monoclinic AuGa<sub>15</sub>As<sub>15</sub>I (Cm, No. 8); r2SCANh; density 5.56 g cm⁻³; ΔE vs. competing phases 68 meV/atom
BaRuCrAs<sub>2</sub> (I4/mmm, No. 139), substitutionally disordered alloy; DFT (r2SCAN); volume 22.1 Å^3/atom
orthorhombic NaMgF<sub>3</sub> (Pnma, No. 62); rVV10; compression modulus 74 GPa [measured: bulk modulus 75.7 GPa (orthorhombic perovskite, 298 K, adiabatic, isotropic average)]
triclinic C<sub>10</sub>H<sub>9</sub>NO<sub>5</sub>S (P-1, No. 2); r2SCAN+rVV10; CBM effective mass 7.10 m_e
trigonal BeHg<sub>7</sub>SSe<sub>7</sub> (P3m1, No. 156); DFT-PBEsol; lowest optical-branch frequency at the BZ center (negative for an imaginary mode) 13.80 cm^-1
cristobalite-like BPO<sub>4</sub>; hybrid DFT (HSE06); enthalpy of formation -2.42 eV per atom
trigonal ordered ZnTe<sub>0.8</sub>Se<sub>0.2</sub> (P3m1, No. 156); r2SCAN+rVV10 and r2SCAN (remark: signs depend on the cell's orientation); piezoelectric matrix element d<sub>15</sub> (strain-charge form) -0.5 pC/N; piezoelectric matrix element d<sub>22</sub> (strain-charge form) -1.3 pC/N; piezoelectric matrix element d<sub>31</sub> (strain-charge form) 0.1 pC/N; piezoelectric matrix element d<sub>33</sub> (strain-charge form) -0.4 pC/N
tetragonal HfTi<sub>2</sub>Ga<sub>4</sub> (I4/mmm, No. 139); DFT (r2SCAN); density of states at the Fermi energy including spin-orbit interaction 0.61 per eV per atom
tetragonal GeTe (P4/m, No. 83), (100)-oriented surface, 11.1 Å thin film; hybrid DFT (HSE06); surface EA 4.01 eV [measured: GeTe (R3m): surface electron affinity 4.2 eV (2e+20 carriers per cm³, from Al-Al2O3-GeTe junction, tunnelling)]
cubic Zr<sub>3</sub>Pt<sub>3</sub>Sb<sub>4</sub> (I-43d, No. 220); Boltzmann equation in r2SCAN; r2SCAN BTE mode-averaged phonon linewidth normalized by frequency at 300 K 1.13 %
orthorhombic Ho<sub>3</sub>GaS<sub>6</sub> (Cmc2<sub>1</sub>, No. 36); DFT (r2SCAN); a-axis hole effective mass 0.37 m_e; m*<sub>h</sub>,∥c 0.90 m_e; b-axis hole mass m<sub>h</sub>,b 32 m_e
tetragonal WPt<sub>12</sub>Zn<sub>3</sub> (P4/mmm, No. 123); DFT (r2SCAN); calculated bandgap energy 0.00 eV